Simulation summary

orthorhombic GeS2 (space group Fdd2) / r2SCAN+rVV10, harmonic, at constant volume / constant-volume heat capacity at 298 K (r2SCAN, harmonic approximation): 65.4 J/(mol K); vs measured: GeS2 (phase not stated): heat capacity 15.702 cal/(mol K) (298 K)
Cr4GaAlC2 (space group P-6m2) / r2SCAN, harmonic, at constant volume / constant-volume heat capacity at 298 K (r2SCAN, harmonic approximation): 157.6 J/(mol K)
Y3ZnPO3F2 (space group R-3m) / r2SCAN, harmonic, at constant volume / constant-volume heat capacity at 298 K (r2SCAN, harmonic approximation): 211 J/(mol K)
Mg13O12(O2) (space group R-3) / r2SCAN, harmonic, at constant volume / constant-volume heat capacity at 298 K (r2SCAN, harmonic approximation): 500 J/(mol K)
Nb2Co3Si Laves phase / r2SCAN, harmonic, at constant volume / constant-volume heat capacity at 298 K (r2SCAN, harmonic approximation): 135.6 J/(mol K)
Dy2Zr2N3 (space group C2/m) / r2SCAN, harmonic, at constant volume / constant-volume heat capacity at 298 K (r2SCAN, harmonic approximation): 146.3 J/(mol K)
Ba3SiO5 (space group I4/mcm) / r2SCAN, harmonic, at constant volume / constant-volume heat capacity at 298 K (r2SCAN, harmonic approximation): 180.0 J/(mol K)
In6WO12 (space group R-3) / r2SCAN+rVV10, harmonic, at constant volume / constant-volume heat capacity at 298 K (r2SCAN, harmonic approximation): 370 J/(mol K)